Compound	Symmetry	Method	Remark	Net moment [μB/formula unit]
Na3B4N5	P-6	r2SCAN	-	0.00
Ti2NiPt2CuZn2	P-4m2, tetragonal	r2SCAN	-	0.00
CsNbF6	R-3, rhombohedral	r2SCAN	-	0.00
Sb3Te5	C2/m	r2SCAN+rVV10	-	0.00
MnZn2Al6	P-62c, hexagonal	BEEF-vdW	another spin order may be lower	1.24
W2Ni15GaSb2	R-3m, rhombohedral	r2SCAN	-	0.00
TcSb2	Pnnm, orthorhombic	PBEsol	-	0.69
RbNa2CuS2	I4/mmm, tetragonal	r2SCAN	-	0.00
CsTlFe2Cl8	C2/m, monoclinic	r2SCAN+U+rVV10	-	0.00
MgHfW3O12	P2_13, cubic	r2SCAN	-	0.00
ArSe2	R-3, rhombohedral	r2SCAN+rVV10	-	0.00
L12 Pd3Fe	-	LDA	-	4.13
Fe3Sn	P6_3/mmc, hexagonal	HSE06	-	8.29
U2TiC2	Cmce	r2SCAN	-	0.00
Li2BeO2	I-42d, tetragonal	PBE0	-	0.00
LiCo4GaSe6	P6_3, hexagonal	r2SCAN	-	0.00